Calculated properties

r2SCAN+rVV10 predicts that non-crystalline Si15Sb21Te64 (remark: a learned potential made the glass) has a vibrational contribution to the entropy at 300 K of 5.58 k_B per atom and an E_ZPE of 23.1 meV/atom.
r2SCAN+rVV10 gives non-crystalline Ga17Te28Se55 (remark: a learned potential made the glass) a vibrational contribution to the entropy at 300 K of 5.27 k_B per atom and an E_ZPE of 23.6 meV/atom.